Formula  Symmetry  Theory  Result
HfRh2P2  P-3m1, trigonal  r2SCAN meta-GGA  E_hull 50 meV atom⁻¹; crystal binding energy relative to isolated atoms 5.86 eV per atom; density of states at the Fermi level 0.40 per eV per atom; γ_bare 4.65 mJ/(mol K²); density ρ 9.55 g cm⁻³; ΔHf (incl. SOC) -1.053 eV per atom
Y2Pd5Zn2In  P4/mbm  r2SCAN meta-GGA  E_hull 49 meV atom⁻¹; crystal binding energy relative to isolated atoms 4.16 eV per atom; density of states at the Fermi level 0.45 per eV per atom; γ_bare 10.7 mJ/(mol K²); density ρ 8.95 g cm⁻³
LiRh3Si2  P-3m1, trigonal  r2SCAN meta-GGA  E_hull 0.0 meV atom⁻¹; crystal binding energy relative to isolated atoms 5.41 eV per atom; density of states at the Fermi level 0.25 per eV per atom; γ_bare 3.48 mJ/(mol K²); density ρ 8.46 g cm⁻³
Ba2Sr  P-3m1, trigonal  r2SCAN meta-GGA  E_hull 3 meV atom⁻¹; crystal binding energy relative to isolated atoms 1.97 eV per atom; density of states at the Fermi level 0.87 per eV per atom; γ_bare 6.18 mJ/(mol K²); density ρ 3.19 g cm⁻³
Ca2Zn3Si  Fmmm, orthorhombic  r2SCAN meta-GGA  E_hull 40 meV atom⁻¹; crystal binding energy relative to isolated atoms 2.59 eV per atom; density of states at the Fermi level 0.51 per eV per atom; γ_bare 7.26 mJ/(mol K²); density ρ 4.07 g cm⁻³
La2NiS  Cmcm  r2SCAN meta-GGA  E_hull 48 meV atom⁻¹; crystal binding energy relative to isolated atoms 5.17 eV per atom; density of states at the Fermi level 0.73 per eV per atom; γ_bare 6.92 mJ/(mol K²); density ρ 6.17 g cm⁻³
SrScNi10  Pmmm, orthorhombic  r2SCAN meta-GGA  E_hull 32 meV atom⁻¹; crystal binding energy relative to isolated atoms 4.48 eV per atom; density of states at the Fermi level 0.78 per eV per atom; γ_bare 22.0 mJ/(mol K²); density ρ 7.47 g cm⁻³
KCu3F9  Amm2, orthorhombic  r2SCAN meta-GGA  E_hull 1 meV atom⁻¹; crystal binding energy relative to isolated atoms 3.54 eV per atom; density of states at the Fermi level 0.07 per eV per atom; γ_bare 2.3 mJ/(mol K²); density ρ 3.85 g cm⁻³
Ta2WMo2Si3  Ibam, orthorhombic  r2SCAN meta-GGA  E_hull 25 meV atom⁻¹; crystal binding energy relative to isolated atoms 6.61 eV per atom; density of states at the Fermi level 0.43 per eV per atom; γ_bare 8.00 mJ/(mol K²); density ρ 11.48 g cm⁻³; ΔHf (incl. SOC) -0.466 eV per atom
Mo2CrGa  Ama2  r2SCAN meta-GGA  E_hull 99 meV atom⁻¹; crystal binding energy relative to isolated atoms 4.45 eV per atom; density of states at the Fermi level 0.57 per eV per atom; γ_bare 5.32 mJ/(mol K²); density ρ 9.09 g cm⁻³
MgZrAs  P4/nmm, tetragonal  r2SCAN meta-GGA  E_hull 120 meV atom⁻¹; crystal binding energy relative to isolated atoms 4.19 eV per atom; density of states at the Fermi level 0.47 per eV per atom; γ_bare 3.30 mJ/(mol K²); density ρ 5.44 g cm⁻³
K2CuZnF6  P4/mmm, tetragonal  r2SCAN meta-GGA  E_hull 15 meV atom⁻¹; crystal binding energy relative to isolated atoms 3.83 eV per atom; density of states at the Fermi level 0.11 per eV per atom; γ_bare 2.5 mJ/(mol K²); density ρ 4.08 g cm⁻³
Y2Co3P4  P-4m2, tetragonal  r2SCAN meta-GGA  E_hull 52 meV atom⁻¹; crystal binding energy relative to isolated atoms 5.05 eV per atom; density of states at the Fermi level 0.37 per eV per atom; γ_bare 7.92 mJ/(mol K²); density ρ 5.94 g cm⁻³
ScZnGe  Pnma  r2SCAN meta-GGA  E_hull 20 meV atom⁻¹; crystal binding energy relative to isolated atoms 3.73 eV per atom; density of states at the Fermi level 0.60 per eV per atom; γ_bare 4.26 mJ/(mol K²); density ρ 5.86 g cm⁻³
HfMoN  P4/nmm  r2SCAN meta-GGA  E_hull 35 meV atom⁻¹; crystal binding energy relative to isolated atoms 6.87 eV per atom; density of states at the Fermi level 0.35 per eV per atom; γ_bare 2.46 mJ/(mol K²); density ρ 12.15 g cm⁻³; ΔHf (incl. SOC) -1.273 eV per atom
Zr2TiBi  P4/mmm, tetragonal  r2SCAN meta-GGA  E_hull 62 meV atom⁻¹; crystal binding energy relative to isolated atoms 4.85 eV per atom; density of states at the Fermi level 0.57 per eV per atom; γ_bare 5.36 mJ/(mol K²); density ρ 8.19 g cm⁻³; ΔHf (incl. SOC) -0.233 eV per atom